First-principles data

r2SCAN run on monoclinic Au2Ba8PdPt [P2/m] finished: unit-cell volume = 560.9 Å³, number of formula units Z = 1
PBE+D3(BJ) run on chalcopyrite magnesium silicon nitride finished: unit-cell volume = 170.2 Å³, number of formula units Z = 4
PBEsol run on tetragonal In5N8Sc3 [P-4] finished: unit-cell volume = 240.1 Å³, number of formula units Z = 1
PBEsol run on orthorhombic iron diantimonide [Pnnm] finished: unit-cell volume (Z = 2) = 115.7 Å³